First-principles data

Within r2SCAN, CuAl3As2Se2 (P-4m2) is found to have a mean phonon frequency (Cu) of 116 cm-1, a mean phonon frequency (Al) of 304 cm-1, a mean phonon frequency (As) of 179 cm-1 and a mean phonon frequency (Se) of 158 cm-1.
Within r2SCAN, orthorhombic Ag2GeO3 (No. 19) is found to have a mean phonon frequency (Ag) of 98 cm-1, a mean phonon frequency (Ge) of 283 cm-1 and a mean phonon frequency (O) of 437 cm-1.
Within r2SCAN, tetragonal MgN5Zr4 (No. 87) is found to have a mean phonon frequency (Mg) of 296 cm-1, a mean phonon frequency (Zr) of 203 cm-1 and a mean phonon frequency (N) of 484 cm-1.
Within r²SCAN+rVV10, Li2TeO3 (C2/c) is found to have a mean phonon frequency (Li) of 431 cm-1, a mean phonon frequency (Te) of 181 cm-1 and a mean phonon frequency (O) of 421 cm-1.
Within r²SCAN+rVV10, monoclinic Ag2HgSSnTe3 (No. 8) is found to have a mean phonon frequency of 111 cm-1, a Debye temperature of the mean phonon frequency of 213 K, a widest phonon gap of 61 cm-1, a zero point energy of 20.6 meV/atom and an isochoric specific heat at 298 K of 0.203 J/(g K).
Within r²SCAN+rVV10, rhombohedral AcNaPo2 (No. 166) is found to have a mean phonon frequency (Na) of 116 cm-1, a mean phonon frequency (Ac) of 74 cm-1 and a mean phonon frequency (Po) of 65 cm-1.